HoPtSb [F-43m], (110) surface; r²SCAN+rVV10; surface formation energy: 1.50 J/m²
Zr$_4$CoPt (101) surface [P4/mcc], film 6.2 angstroms in thickness; HSE06 hybrid DFT (remark: doubtful: it includes the strain energy of another functional's geometry); surface formation energy: 1.82 J/m²